DFT results

Within PBEsol+DMFT, the Hf3TaRh2(110) surface (space group P4/mmm, tetragonal) (film thickness 4.6 Å) is found to have a Sommerfeld coefficient of 14.922 mJ/(mol K²).

Within PBEsol+DMFT, CoCu6Al (space group P4/mmm, tetragonal) is found to have a Sommerfeld coefficient of 14.944 mJ/(mol K²).

Within r2SCAN, MgGa5O8 (space group F-43m, cubic) is found to have an energy above hull (E_hull) of 117 meV per atom, a cohesive energy per atom of 4.84 eV per atom, a DOS at the Fermi level of 0.09 per eV per atom, an unrenormalised electronic heat capacity coefficient of 2.9 mJ/(mol K²) and a crystal density of 5.58 g cm⁻³.

Within PBEsol+DMFT, TaWMo4 (space group Cmmm, orthorhombic) is found to have a Sommerfeld coefficient of 7.410 mJ/(mol K²).

Within r2SCAN+rVV10, CaMg5Bi4 (space group P-3m1, trigonal) is found to have a constant-volume heat capacity (Cv, 50 K) of 103 J/(mol K), a constant-volume heat capacity (Cv, 100 K) of 177 J/(mol K), a constant-volume heat capacity (Cv, 200 K) of 226 J/(mol K), a constant-volume heat capacity (Cv, 298 K) of 238 J/(mol K), a constant-volume heat capacity (Cv, 600 K) of 247 J/(mol K) and a constant-volume heat capacity (Cv, 1000 K) of 248 J/(mol K).

La6SiSb2S3 (space group C2/m) was studied in r2SCAN+rVV10, where its energy above hull (E_hull) equals 56 meV per atom, its cohesive energy per atom equals 5.59 eV per atom, its DOS at the Fermi level equals 0.36 per eV per atom, its unrenormalised electronic heat capacity coefficient equals 10.3 mJ/(mol K²), its crystal density equals 5.67 g cm⁻³ and its ΔHf (incl. SOC) equals -1.843 eV per atom.

CaMg8Ir4 (space group I4/mmm) was studied in r2SCAN, where its energy above hull (E_hull) equals 36 meV per atom, its cohesive energy per atom equals 3.75 eV per atom, its DOS at the Fermi level equals 0.48 per eV per atom, its unrenormalised electronic heat capacity coefficient equals 14.6 mJ/(mol K²), its crystal density equals 7.01 g cm⁻³ and its ΔHf (incl. SOC) equals -0.345 eV per atom.

Within r2SCAN, Mg3N2 (space group P63/mmc, hexagonal) is found to have a vibrational contribution to the entropy at 50 K of 2.5 J/(mol K), a vibrational contribution to the entropy at 100 K of 13.5 J/(mol K), a vibrational contribution to the entropy at 200 K of 47.5 J/(mol K), a vibrational contribution to the entropy at 298 K of 80.0 J/(mol K), a vibrational contribution to the entropy at 600 K of 154.0 J/(mol K) and a vibrational contribution to the entropy at 1000 K of 214.5 J/(mol K). Experiment gives Mg3N2 (cubic, Ia-3) a standard entropy of 88 J/(mol K).